Calculated properties

At the EAM (force field) level, Al1 Cu2 Pt1 (space group I-4m2) shows a min. optical phonon freq. at Γ (imag. as negative) of 128.6 cm⁻¹.